formula  space group  functional  volume of the unit cell [Å³]  number of atoms in the cell
MgZn₂O₃ (magnesium zinc oxide)  P3̄m1  PBEsol  57.55  6